Computed values

* Sr7Ca2Al3O12F3 (space group P1): DFT-r2SCAN electron density of states mass 0.43 m_e, effective density of conduction states at 300 K 7.1e+18 per cm³, distance to the next conduction band 0.44 eV, hole mass 2.6 m_e, hole density of states mass 4.0 m_e, effective density of valence states at 300 K 2e+20 per cm³
* tetragonal LaPS4 (space group I41/acd): r²SCAN+rVV10 electron density of states mass 6.3 m_e, effective density of conduction states at 300 K 4e+20 per cm³, distance to the next conduction band 0.00 eV, hole mass 3.5 m_e, hole density of states mass 6.3 m_e, effective density of valence states at 300 K 4e+20 per cm³
* triclinic Ca2AgTeO6 (space group P1): DFT-r2SCAN electron density of states mass 12 m_e, effective density of conduction states at 300 K 1.1e+21 per cm³, distance to the next conduction band of its spin 2.25 eV, hole mass 13 m_e, hole density of states mass 14 m_e, effective density of valence states at 300 K 1.4e+21 per cm³
* monoclinic Ba6BiP3 (barium bismuth phosphide) (space group P21/m): r²SCAN+rVV10 electron density of states mass 0.75 m_e, effective density of conduction states at 300 K 1.6e+19 per cm³, distance to the next conduction band 0.07 eV, hole mass 0.53 m_e, hole density of states mass 0.97 m_e, effective density of valence states at 300 K 2.4e+19 per cm³
* orthorhombic HAsO2 (space group Pna21): r²SCAN+rVV10 electron density of states mass 2.9 m_e, effective density of conduction states at 300 K 1.2e+20 per cm³, distance to the next conduction band 0.33 eV, hole mass 1.9 m_e, hole density of states mass 1.9 m_e, effective density of valence states at 300 K 6.8e+19 per cm³
* Ca6Ni5O15 (space group P21): r²SCAN+U electron density of states mass 8.2 m_e, effective density of conduction states at 300 K 5.8e+20 per cm³, distance to the next conduction band of its spin 0.01 eV, hole mass 39 m_e, hole density of states mass 16 m_e, effective density of valence states at 300 K 1.6e+21 per cm³
* monoclinic C15H18O3 (space group C2): r²SCAN+rVV10 electron density of states mass 4.1 m_e, effective density of conduction states at 300 K 2.1e+20 per cm³, distance to the next conduction band 0.57 eV, hole mass 5.6 m_e, hole density of states mass 6.0 m_e, effective density of valence states at 300 K 3.7e+20 per cm³
* triclinic C17H15BrO4 (space group P-1): r²SCAN+rVV10 electron density of states mass 10 m_e, effective density of conduction states at 300 K 8.2e+20 per cm³, distance to the next conduction band 0.03 eV, hole mass 8.4 m_e, hole density of states mass 7.3 m_e, effective density of valence states at 300 K 5e+20 per cm³
* monoclinic C12H16CoN2O6 (space group C2/c): r²SCAN+rVV10 electron density of states mass 14 m_e, effective density of conduction states at 300 K 1.4e+21 per cm³, distance to the next conduction band of its spin 0.49 eV, hole mass 49 m_e, hole density of states mass 15 m_e, effective density of valence states at 300 K 1.5e+21 per cm³
* hexagonal AlRhO3 (aluminum rhodium oxide) (space group P63/mmc): DFT-r2SCAN electron density of states mass 4.7 m_e, effective density of conduction states at 300 K 2.5e+20 per cm³, distance to the next conduction band 0.12 eV, hole mass 7.9 m_e, hole density of states mass 18 m_e, effective density of valence states at 300 K 1.8e+21 per cm³
* rhombohedral K2VTe3O12 (space group R-3m): DFT-r2SCAN electron density of states mass 2.4 m_e, effective density of conduction states at 300 K 9.5e+19 per cm³, distance to the next conduction band of its spin 0.18 eV, hole mass 15 m_e, hole density of states mass 13 m_e, effective density of valence states at 300 K 1.2e+21 per cm³
* Na3Cr(BO3)(PO4) (space group P21/m): r²SCAN+U electron density of states mass 6.8 m_e, effective density of conduction states at 300 K 4.4e+20 per cm³, distance to the next conduction band of its spin 0.09 eV, hole mass 31 m_e, hole density of states mass 16 m_e, effective density of valence states at 300 K 1.6e+21 per cm³
* W3MoTe6Se2 (space group P3m1): r²SCAN+rVV10 electron density of states mass 0.94 m_e, effective density of conduction states at 300 K 2.3e+19 per cm³, distance to the next conduction band 0.72 eV, hole mass 0.77 m_e, hole density of states mass 1.2 m_e, effective density of valence states at 300 K 3.4e+19 per cm³
* monoclinic RbAg2PSe2S2 (space group C2): r²SCAN+rVV10 electron density of states mass 0.27 m_e, effective density of conduction states at 300 K 3.5e+18 per cm³, distance to the next conduction band 1.47 eV, hole mass 0.47 m_e, hole density of states mass 0.50 m_e, effective density of valence states at 300 K 9e+18 per cm³
* Rb2NaInCl6 (space group Fm-3m): r²SCAN+rVV10 electron density of states mass 0.46 m_e, effective density of conduction states at 300 K 7.9e+18 per cm³, distance to the next conduction band 2.32 eV, hole mass 2.2 m_e, hole density of states mass 8.3 m_e, effective density of valence states at 300 K 6e+20 per cm³
* rhombohedral CaCeAs2 (calcium cerium arsenide) (space group R-3m): r²SCAN+rVV10 electron density of states mass 19 m_e, effective density of conduction states at 300 K 2.1e+21 per cm³, distance to the next conduction band 0.05 eV, hole mass 1.5 m_e, hole density of states mass 2.3 m_e, effective density of valence states at 300 K 8.9e+19 per cm³
* Zn2AsAt (space group I-42d): r²SCAN+rVV10 electron density of states mass 0.088 m_e, effective density of conduction states at 300 K 6.5e+17 per cm³, distance to the next conduction band 1.00 eV, hole mass 0.52 m_e, hole density of states mass 1.3 m_e, effective density of valence states at 300 K 3.7e+19 per cm³
* rhombohedral PbGa2I6 (lead gallium iodide) (space group R3): r²SCAN+rVV10 electron density of states mass 3.7 m_e, effective density of conduction states at 300 K 1.8e+20 per cm³, distance to the next conduction band 0.46 eV, hole mass 1.3 m_e, hole density of states mass 1.6 m_e, effective density of valence states at 300 K 5.1e+19 per cm³
* RbKHgBr4 (space group P21/m): r²SCAN+rVV10 electron density of states mass 0.54 m_e, effective density of conduction states at 300 K 9.8e+18 per cm³, distance to the next conduction band 0.56 eV, hole mass 1.2 m_e, hole density of states mass 3.9 m_e, effective density of valence states at 300 K 1.9e+20 per cm³
* tetragonal CoF2 (cobalt fluoride) (space group P42/mnm): r²SCAN+U electron density of states mass 23 m_e, effective density of conduction states at 300 K 2.7e+21 per cm³, distance to the next conduction band of its spin 0.92 eV, hole mass 8.6 m_e, hole density of states mass 22 m_e, effective density of valence states at 300 K 2.7e+21 per cm³
* tetragonal CsBC4N4 (space group I41/a): DFT-r2SCAN electron density of states mass 16 m_e, effective density of conduction states at 300 K 1.7e+21 per cm³, distance to the next conduction band 0.00 eV, hole mass 14 m_e, hole density of states mass 14 m_e, effective density of valence states at 300 K 1.3e+21 per cm³
* SrZnAsH (space group P4/nmm): DFT-r2SCAN electron density of states mass 0.29 m_e, effective density of conduction states at 300 K 3.9e+18 per cm³, distance to the next conduction band 0.93 eV, hole mass 0.81 m_e, hole density of states mass 3.7 m_e, effective density of valence states at 300 K 1.8e+20 per cm³
* monoclinic C18H16O2 (space group P21/c): r²SCAN+rVV10 electron density of states mass 3.7 m_e, effective density of conduction states at 300 K 1.8e+20 per cm³, distance to the next conduction band 0.16 eV, hole mass 4.0 m_e, hole density of states mass 5.5 m_e, effective density of valence states at 300 K 3.3e+20 per cm³
* monoclinic KB3SeO7 (space group P21/c): DFT-r2SCAN electron density of states mass 9.4 m_e, effective density of conduction states at 300 K 7.3e+20 per cm³, distance to the next conduction band 0.00 eV, hole mass 9.2 m_e, hole density of states mass 11 m_e, effective density of valence states at 300 K 8.6e+20 per cm³
* LiTlPb2Cl6 (space group R3): r²SCAN+rVV10 electron density of states mass 4.8 m_e, effective density of conduction states at 300 K 2.6e+20 per cm³, distance to the next conduction band 0.14 eV, hole mass 1.0 m_e, hole density of states mass 0.95 m_e, effective density of valence states at 300 K 2.3e+19 per cm³
* cubic Fr2NaTbBr6 (francium sodium terbium bromide) (space group Fm-3m): r²SCAN+rVV10 electron density of states mass 4.2 m_e, effective density of conduction states at 300 K 2.1e+20 per cm³, distance to the next conduction band 0.00 eV, hole mass 1.9 m_e, hole density of states mass 7.4 m_e, effective density of valence states at 300 K 5e+20 per cm³
* PtH14C10O4 (space group P-1): r²SCAN+rVV10 electron density of states mass 5.4 m_e, effective density of conduction states at 300 K 3.2e+20 per cm³, distance to the next conduction band 0.26 eV, hole mass 2.6 m_e, hole density of states mass 5.9 m_e, effective density of valence states at 300 K 3.6e+20 per cm³
* monoclinic Li2YPuTe4 (lithium yttrium plutonium telluride) (space group P2/m): r²SCAN+rVV10 electron density of states mass 12 m_e, effective density of conduction states at 300 K 1e+21 per cm³, distance to the next conduction band of its spin 0.02 eV, hole mass 0.58 m_e, hole density of states mass 0.83 m_e, effective density of valence states at 300 K 1.9e+19 per cm³
* orthorhombic K3Sb(NO3)3F3 (space group Cmc21): DFT-r2SCAN electron density of states mass 14 m_e, effective density of conduction states at 300 K 1.4e+21 per cm³, distance to the next conduction band 0.00 eV, hole density of states mass 32 m_e, effective density of valence states at 300 K 4.4e+21 per cm³, distance to the next valence band 0.00 eV
* orthorhombic K2PtTeS (space group Imm2): r²SCAN+rVV10 electron density of states mass 2.4 m_e, effective density of conduction states at 300 K 9.3e+19 per cm³, distance to the next conduction band 2.10 eV, hole mass 1.4 m_e, hole density of states mass 7.9 m_e, effective density of valence states at 300 K 5.6e+20 per cm³
* YOS (space group Cmce): DFT-r2SCAN electron density of states mass 5.9 m_e, effective density of conduction states at 300 K 3.6e+20 per cm³, distance to the next conduction band 0.00 eV, hole mass 0.61 m_e, hole density of states mass 1.1 m_e, effective density of valence states at 300 K 2.8e+19 per cm³
* orthorhombic La4PrN5 (lanthanum praseodymium nitride) (space group Immm): DFT-r2SCAN electron density of states mass 0.62 m_e, effective density of conduction states at 300 K 1.2e+19 per cm³, distance to the next conduction band 0.17 eV, hole mass 0.71 m_e, hole density of states mass 1.4 m_e, effective density of valence states at 300 K 4.1e+19 per cm³